r²SCAN predicts that La2LiMnSe5 (Cmc21, no. 36) has a volume of the conventional unit cell (Z = 4) of 856.4 Å³.
PBEsol gives BaCr2O5 (Pmmn, no. 59) a volume of the conventional unit cell of 220.1 Å³ and a number of formula units Z of 2.
PET-OMat-S (machine-learned potential) predicts that Ru2Si4TiW (P2/m, no. 10) has a volume of the conventional unit cell of 114.3 Å³ and a number of atoms in the cell of 8.
rev-vdW-DF2 gives Cs2AuInBr6 (Fm-3m) a unit-cell volume of 1357 Å³ and a number of atoms in the cell of 40.
PET-OMat-S (machine-learned potential) gives C4HfNb3 (Pm-3m, no. 221) a unit-cell volume of 93.45 Å³, a number of atoms in the cell of 8 and a volume per atom of 11.68 Å³.
optB88-vdW gives Al3CoPt2Ti3 (P-62m, no. 189) a unit cell volume (Z = 1) of 137.2 Å³.
PBEsol predicts that Pt3AuSb8 (R-3) has a cell volume (hexagonal axes, 36 atoms) of 828.5 Å³ and a volume per atom of 23.01 Å³.
r2SCAN+rVV10 predicts that AlNi2Ti3 (P4/mmm, no. 123) has a volume of the unit cell of 85.17 Å³, a number of formula units Z of 1 and a volume per atom of 14.19 Å³.
r²SCAN predicts that Dion–Jacobson layered perovskite Ca2NaNb4O13Rb has a cell volume (Z = 1) of 291.5 Å³.
LDA gives AlGa2InS6 (R3, no. 146) a unit-cell volume (hexagonal axes) of 547.8 Å³ and a number of formula units Z of 3.
rev-vdW-DF2 predicts that ε-I4Te has a volume of the unit cell of 3334 Å³, a number of formula units Z of 16 and a volume per atom of 41.67 Å³.
PBEsol predicts that CdHg2Zn2S5 (Imm2) has a unit cell volume of 452.2 Å³ and a number of formula units Z of 2.
r²SCAN gives Al4Ge5Pt (P-3m1, no. 164) a cell volume of 412.8 Å³, a number of atoms in the cell of 20 and a volume per atom of 20.64 Å³.
r²SCAN gives Al2B8Cl3NaO18Sr4 (P42nm, no. 102) a volume of the unit cell (Z = 2) of 928.8 Å³.
r²SCAN predicts that RuSi2Zr6 (P-62m, no. 189) has a volume of the conventional unit cell (9 atoms) of 177.3 Å³.
GFN1-xTB (tight binding) predicts that GeSi (Cm, no. 8) has a unit cell volume of 369.2 Å³, a number of formula units Z of 8 and a volume per atom of 23.07 Å³.
r²SCAN predicts that Ba6HgIn3Zn2 (Immm, no. 71) has a volume of the unit cell (24 atoms) of 888.0 Å³.
PET-OMat-S (machine-learned potential) predicts that CGe5Hf2Si4 (P3m1, no. 156) has a volume of the conventional unit cell (Z = 1) of 240.6 Å³ and a volume per atom of 20.05 Å³.
r²SCAN gives AgCaMgY (F-43m, no. 216) a conventional cell volume of 420.7 Å³ and a number of formula units Z of 4.
r²SCAN predicts that Nb2Si6Zr (C222, no. 21) has a unit-cell volume of 273.3 Å³ and a number of atoms in the cell of 18.
r2SCAN+rVV10 gives Te2S7 (C2) a volume of the conventional unit cell of 478.1 Å³ and a number of formula units Z of 2.
HSE06 predicts that Hg3MgS2SeTe (Cm, no. 8) has a conventional cell volume (16 atoms) of 452.1 Å³.
PBE+U gives Eu2YCo13C2 (P6/mmm) a volume of the unit cell of 234.0 Å³ and a number of formula units Z of 1.
r2SCAN+rVV10 predicts that MgN2Sn (Pmc21, no. 26) has a unit cell volume of 110.2 Å³, a number of atoms in the cell of 8 and a volume per atom of 13.78 Å³.